First-principles data

Task: estimate the perturbation theory (r2SCAN) result for Pb2PoTe (space group R-3m) (temperature: 300, bands: hse06, carriers: holes, doping: 19).
Answer: high-frequency dielectric constant ε∞ used in the AMSET calculation 28.3